Calculated properties

At the r²SCAN level, Na₄O₂₄Ti₁₁ [C2/m] shows an energy of formation of -3.13 eV per atom.
At the GGA-PBEsol level, ordered In₀.₂₅Al₀.₇₅As [R3m] shows a volume of 24.2 Å³ per atom.